crystal	space group	functional	result
scandium iridium silicide (Sc$_{4}$Ir$_{2}$Si)	#166	r2SCAN meta-GGA	imaginary part of the interband dielectric function at 0.5 eV 31; imaginary part of the interband dielectric function at 0.75 eV 19; imaginary part of the interband dielectric function at 1 eV 24; imaginary part of the interband dielectric function at 1.25 eV 28; imaginary part of the interband dielectric function at 1.5 eV 26; imaginary part of the interband dielectric function at 2 eV 16
calcium nickel zinc germanide (Ca$_{2}$Ni$_{4}$ZnGe$_{3}$)	#115	r2SCAN meta-GGA	imaginary part of the interband dielectric function at 3 eV 6.7; imaginary part of the interband dielectric function at 5 eV 6.2
LaCu4Ag	F-43m	r2SCAN meta-GGA	imaginary part of the interband dielectric function at 0.5 eV 128; imaginary part of the interband dielectric function at 0.75 eV 42; imaginary part of the interband dielectric function at 1 eV 24; imaginary part of the interband dielectric function at 1.25 eV 12; imaginary part of the interband dielectric function at 1.5 eV 8.4; imaginary part of the interband dielectric function at 2 eV 21
Zr5Ge2Bi2	Cmce	r2SCAN meta-GGA	imaginary part of the interband dielectric function at 3 eV 14; imaginary part of the interband dielectric function at 5 eV 12
Sc2CoIn	P4/mmm	r2SCAN meta-GGA	imaginary part of the interband dielectric function at 3 eV 19; imaginary part of the interband dielectric function at 5 eV 8.8
barium silver gold silicide (Ba$_{2}$AgAu$_{6}$Si)	#166	r2SCAN meta-GGA	imaginary part of the interband dielectric function at 3 eV 6.4; imaginary part of the interband dielectric function at 5 eV 4.9
La-Cu-Au-Al compound La$_{2}$Cu$_{3}$AuAl$_{4}$	#115	r2SCAN meta-GGA	imaginary part of the interband dielectric function at 3 eV 9.1; imaginary part of the interband dielectric function at 5 eV 8.7
Ca-Pd-Zn compound CaPd$_{2}$Zn$_{10}$	#69	r2SCAN meta-GGA	imaginary part of the interband dielectric function at 3 eV 8.6; imaginary part of the interband dielectric function at 5 eV 4.7
Zr-Co-Ga compound ZrCo$_{2}$Ga$_{3}$	#191	r2SCAN meta-GGA	imaginary part of the interband dielectric function at 0.5 eV 65; imaginary part of the interband dielectric function at 0.75 eV 38; imaginary part of the interband dielectric function at 1 eV 30; imaginary part of the interband dielectric function at 1.25 eV 28; imaginary part of the interband dielectric function at 1.5 eV 28; imaginary part of the interband dielectric function at 2 eV 17
ordered Mg$_{2}$In$_{1.5}$Ga$_{1.5}$	#220	r2SCAN meta-GGA	imaginary part of the interband dielectric function at 0.5 eV 211; imaginary part of the interband dielectric function at 0.75 eV 102; imaginary part of the interband dielectric function at 1 eV 68; imaginary part of the interband dielectric function at 1.25 eV 66; imaginary part of the interband dielectric function at 1.5 eV 67; imaginary part of the interband dielectric function at 2 eV 30
potassium protactinium tungsten oxide (K$_{2}$PaWO$_{6}$)	#225	r2SCAN meta-GGA	imaginary part of the interband dielectric function at 0.5 eV 4.0; imaginary part of the interband dielectric function at 0.75 eV 1.1; imaginary part of the interband dielectric function at 1 eV 0.53; imaginary part of the interband dielectric function at 1.25 eV 3.3; imaginary part of the interband dielectric function at 1.5 eV 5.3; imaginary part of the interband dielectric function at 2 eV 1.1
Ca-Cu-Zn compound Ca$_{2}$CuZn	#38	r2SCAN meta-GGA	imaginary part of the interband dielectric function at 3 eV 3.5; imaginary part of the interband dielectric function at 5 eV 2.9